First-principles data

- FeCoNiGe (Pmn21): DFT (r2SCAN) volume of the conventional unit cell (Z = 2) 93.52 Å³, volume per atom 11.69 Å³
- In$_2$B$_2$PAs$_3$ (Cm): hybrid DFT (HSE06) volume of the conventional unit cell 311.9 Å³, number of formula units Z 2
- Sr$_3$MgIr$_2$O$_9$ (P$\bar{3}$m1): DFT (r2SCAN) volume of the conventional unit cell 184.5 Å³, number of formula units Z 1, volume per atom 12.30 Å³
- Fe$_2$In (P$\bar{3}$m1): DFT (r2SCAN) volume of the conventional unit cell 44.08 Å³, number of formula units Z 1, volume per atom 14.69 Å³
- AgInSiSe$_4$ (I$\bar{4}$): DFT (r2SCAN) volume of the conventional unit cell 364.5 Å³, number of formula units Z 2, volume per atom 26.03 Å³
- iodine (I4/mmm): HSE06+D3(BJ) volume of the conventional unit cell (2 atoms) 69.39 Å³, volume per atom 34.69 Å³
- CdGdNiGe$_2$ (F222): hybrid DFT (HSE06) volume of the conventional unit cell 372.1 Å³, number of atoms in the cell 20, volume per atom 18.60 Å³
- Hg$_3$SnF$_6$ (C2/m): B3LYP volume of the conventional unit cell 431.4 Å³, number of formula units Z 2, volume per atom 21.57 Å³
- Rh$_2$In$_2$Sn (P$\bar{3}$m1): DFT-PBEsol volume of the conventional unit cell 94.21 Å³, number of atoms in the cell 5
- Li₃AlBi₂ (Ibam, no. 72): DFT (r2SCAN) volume of the conventional unit cell (24 atoms) 558.7 Å³
- CsAlTe2 (I4/mcm): DFT (r2SCAN) volume of the conventional unit cell (Z = 4) 608.7 Å³
- La$_3$YO$_6$ (P3m1): DFT (r2SCAN) volume of the conventional unit cell (10 atoms) 157.2 Å³
- Tl$_5$Ag(PO$_4$)$_2$ (P1): r2SCAN+rVV10 volume of the conventional unit cell (16 atoms) 288.0 Å³
- KPt$_2$B (I4/mmm): DFT (r2SCAN) volume of the conventional unit cell (Z = 4) 353.1 Å³
- CdZnGeO$_4$ (Pmc2$_1$): r2SCAN+rVV10 volume of the conventional unit cell 162.3 Å³, number of atoms in the cell 14, volume per atom 11.59 Å³
- barium disilicide (R3m): DFT (r2SCAN) volume of the conventional unit cell (hexagonal axes, Z = 3) 236.2 Å³, volume per atom 26.24 Å³